First-principles data

tetragonal Fe₃Rh₄Ti (P4/mmm)
functional: r²SCAN
Ti-3d N(E_F) per eV per Ti atom: 0.84
Fe-3d N(E_F) per eV per Fe atom: 1.50
Rh-4d N(E_F) per eV per Rh atom: 0.44

tetragonal BeMgO₄Zn₂ (I4̄2m)
functional: r²SCAN
centroid of the Mg-projected phonon DOS: 353 cm^-1
centroid of the Zn-projected phonon DOS: 193 cm^-1
centroid of the Be-projected phonon DOS: 618 cm^-1
centroid of the O-projected phonon DOS: 476 cm^-1